At the rVV10 level, C<sub>2</sub>H<sub>12</sub>Ga<sub>2</sub>N<sub>2</sub> in P2<sub>1</sub>/c shows a unit cell volume of 340.9 Å³ and a number of formula units Z of 2. At the r2SCAN+rVV10 level, C<sub>8</sub>H<sub>9</sub>BCuF<sub>6</sub>N<sub>4</sub> in P4/nbm shows a volume of the unit cell (58 atoms) of 601.5 Å³. According to DFT (r2SCAN), L12 PdCu3 in Pm-3m has a cell volume V (Z = 1) of 49.51 Å³. At the DFT (r2SCAN) level, Bi<sub>2</sub>Mg<sub>2</sub>Ca in Fmmm shows a unit cell volume of 593.6 Å³ and a number of formula units Z of 4. At the DFT (PBEsol) level, CrHf<sub>2</sub>N<sub>3</sub> in Immm shows a unit cell volume (Z = 2) of 127.2 Å³. According to DFT (r2SCAN), CdZn<sub>2</sub>MgS<sub>3</sub>Se in Cm has a volume of the unit cell of 359.2 Å³ and a number of atoms in the cell of 16. According to DFT (PBEsol), Al<sub>5</sub>Cu<sub>3</sub>NiIr in P4mm has a unit cell volume of 127.4 Å³, a number of formula units Z of 1 and a volume per atom of 12.74 Å³. At the DFT (r2SCAN) level, Rh<sub>4</sub>Mn<sub>3</sub>Ge in R-3m shows a unit-cell volume (hexagonal axes) of 335.3 Å³ and a number of atoms in the cell of 24. According to DFT (r2SCAN), RhV<sub>7</sub> in I4/mmm has a unit cell volume (16 atoms) of 210.7 Å³. At the DFT (r2SCAN) level, AgAlSiTe4 in I-4 shows a conventional cell volume of 437.5 Å³ and a number of formula units Z of 2. According to r2SCAN+D3(BJ), W2SSe2Te in Cm has a cell volume V of 254.8 Å³ and a number of formula units Z of 2. At the DFT (r2SCAN) level, WSr<sub>2</sub>O<sub>5</sub> in P2<sub>1</sub>/c shows a cell volume V (64 atoms) of 881.9 Å³. According to DFT (r2SCAN), SnPtMg<sub>2</sub> in P6<sub>3</sub>/mmc has a unit-cell volume (8 atoms) of 155.9 Å³ and a volume per atom of 19.49 Å³. According to MACE-MPA-0 (machine-learned potential), dizirconium carbide in P-3m1 has a cell volume of 51.83 Å³, a number of atoms in the cell of 3 and a volume per atom of 17.28 Å³. According to BEEF-vdW, 2-MnP4 in P-1 has a unit cell volume of 147.2 Å³ and a number of atoms in the cell of 10. According to DFT (r2SCAN), In<sub>3</sub>Au<sub>2</sub>Pd<sub>4</sub>Gd<sub>3</sub> in I4/mmm has a unit cell volume of 485.5 Å³ and a number of atoms in the cell of 24. At the DFT (r2SCAN) level, Rh<sub>6</sub>B<sub>3</sub>As in P2<sub>1</sub>/m shows a unit cell volume of 245.0 Å³ and a number of formula units Z of 2. At the MACE-MPA-0 (machine-learned potential) level, In<sub>2</sub>Ba<sub>3</sub>O<sub>3</sub>Se<sub>3</sub> in Imm2 shows a unit-cell volume (Z = 2) of 577.4 Å³. At the DFT (PBEsol) level, Al3GaO6 in Cm shows a volume of the unit cell (20 atoms) of 195.3 Å³ and a volume per atom of 9.764 Å³. According to DFT (PBEsol), PbCuLa in P6<sub>3</sub>/mmc has a volume of the conventional unit cell (6 atoms) of 148.8 Å³ and a volume per atom of 24.80 Å³. At the HSEsol level, gallium sesquisulfide in P6<sub>1</sub>22 shows a unit cell volume of 637.2 Å³, a number of formula units Z of 6 and a volume per atom of 21.24 Å³. According to DFT (PBEsol), ZrHf<sub>3</sub>Ge<sub>4</sub> in Cm has a volume of the conventional unit cell of 286.3 Å³, a number of formula units Z of 2 and a volume per atom of 17.90 Å³. According to MEAM (force field), Ag4Cu in C2/c has a cell volume (20 atoms) of 316.5 Å³. At the DFT (PBE) level, BiCuTeSe in Pmc2<sub>1</sub> shows a unit cell volume of 234.5 Å³, a number of atoms in the cell of 8 and a volume per atom of 29.32 Å³. According to DFT (PBEsol), AlTa<sub>4</sub>C<sub>3</sub> MAX phase has a volume of the conventional unit cell of 202.0 Å³ and a number of formula units Z of 2. According to DFT (r2SCAN), BiLaBa<sub>2</sub>O<sub>6</sub> in C2/m has a unit cell volume (20 atoms) of 341.1 Å³. At the PBEsol+U level, Sn<sub>2</sub>CdZnO<sub>6</sub> in R32 shows a unit-cell volume (hexagonal axes) of 354.8 Å³, a number of formula units Z of 3 and a volume per atom of 11.83 Å³. At the DFT (r2SCAN) level, ZrGdO4 in P-1 shows a unit cell volume (Z = 12) of 998.6 Å³. At the hybrid DFT (HSE06) level, ordered YSn<sub>0.75</sub>Ge<sub>0.25</sub> in Cm shows a volume of the unit cell (16 atoms) of 419.4 Å³ and a volume per atom of 26.22 Å³. According to DFT (r2SCAN), PdCo<sub>5</sub>Ge<sub>3</sub> in Amm2 (remark: doubtful) has a cell volume of 226.9 Å³, a number of formula units Z of 2 and a volume per atom of 12.60 Å³. At the r2SCAN+D3(BJ) level, TiMo<sub>2</sub>WSe<sub>8</sub> in P3m1 shows a unit-cell volume (12 atoms) of 250.0 Å³. According to MACE-MPA-0 (machine-learned potential), WTaSi in Cmcm (remark: doubtful: it relaxed to a cell whose proportions differ from the given one's by over 8%) has a unit-cell volume (12 atoms) of 185.2 Å³.